Sr2Ca2Au3 [R-3m] by DFT (r2SCAN) → distance between the nearest calcium and gold atoms 3.11 Å, distance between the nearest strontium and gold atoms 3.18 Å
4H-aluminum nitride [P63mc], interstitial H atom by hybrid DFT (HSE06) → (+1/-1) level relative to the valence band maximum 3.06 eV, (+1/-1) level's depth below the conduction band minimum 2.25 eV
CaSn2O5 [Cmcm] by DFT (r2SCAN) → electron band mass 0.31 m_0
ScInS2 [P63/mmc] by DFT (r2SCAN) → wavenumber of the lowest-lying optical phonon at the Brillouin zone centre (negative if imaginary) 30.62 cm^-1
Sb (0001)/tetragonal GeO2 (100) interface by r²SCAN+rVV10 → d_min (film–substrate) 2.98 Å, interfacial dipole energy -1.53 eV
Cu7S3Cl4 [I-4m2] by DFT (r2SCAN) → net magnetic moment μ 0.0 μB per atom
Sr3Cr2NbO9 [P-3m1] by r²SCAN+U (remark: has imaginary modes; without LO-TO splitting) → top zone-centre optical mode 839 cm^-1
C6H14N2O10 [P-1] by optB86b-vdW (remark: doubtful) → hole effective mass m_h* harmonically averaged over directions 2.929 m_0
ScZrCoZn [F-43m] by DFT (r2SCAN) → ratio of absorption cross-section to particle volume for a small sphere suspended in water at wavelengths of 400 to 700 nm 15 μm²/μm³, ratio of absorption cross-section to particle volume for a small sphere suspended in water at wavelengths of 700 to 1350 nm 6.5 μm²/μm³
wolframite-type MgMoO4 [P2/c], interstitial H by r²SCAN with HSE06 band edges (remark: further charges may be stable) → (+1/0) level relative to the valence band maximum 3.06 eV, (+1/0) level's depth below the conduction band minimum 0.89 eV
ThCoBN [P4/nmm] by DFT (r2SCAN) → average Bader volume per Th atom 18.5 Å3, average Bader volume per Co atom 11.3 Å3, average Bader volume per B atom 6.7 Å3, average Bader volume per N atom 12.9 Å3
NbPt3Al2 [P4/mmm] by DFT (r2SCAN) → E_f -0.9 eV per atom
Ba2AcPaN4 [P2/m] by DFT (r2SCAN) → ratio of absorption cross-section to particle volume for a small sphere suspended in water at wavelengths of 400 to 700 nm 6.0 μm²/μm³, ratio of absorption cross-section to particle volume for a small sphere suspended in water at wavelengths of 700 to 1350 nm 2.5 μm²/μm³
Fe3CoAl4 [P4/mmm], (001) surface, ending in Al over Fe, Al and Co by DFT (r2SCAN) → E_vac − E_F 4.3 eV
Mg4InGaAs2N8 [Pm] by MACE-MPA-0 (machine-learned potential) → wavenumber of the lowest-lying optical phonon at the Brillouin zone centre (negative if imaginary) 100.4 cm^-1
Nb5Sb [Cmmm] by DFT (r2SCAN) → Nb 4d partial density of states at the Fermi level per eV per Nb atom 0.82, Sb 5s partial density of states at the Fermi level per eV per Sb atom 0.023, Sb 5p partial density of states at the Fermi level per eV per Sb atom 0.11